First-principles data

compound; symmetry; theory; max. atomic moment [Bohr magnetons]; net magnetization [T]; Fermi-level spin polarization magnitude [%]; energy of the lowest non-ferromagnetic order relative to the ferromagnetic state [meV per magnetic atom]
O2Ru; I41/amd; r2SCAN; 0.78; 0.00; 0.00; -43